Simulation summary

- CaSiN₂ (I-42d): DFT (PBEsol) lowest optical phonon at the zone centre (negative if imaginary) 158.4 cm⁻¹, mean electronic relative permittivity 5.068, mean linear thermal expansion coefficient at 300 K 7.644 10⁻⁶/K, mean Grüneisen parameter at 300 K 1.268, heat capacity at constant pressure at 300 K 67.72 J/(mol K), entropy at 298.15 K 62.04 J/(mol K)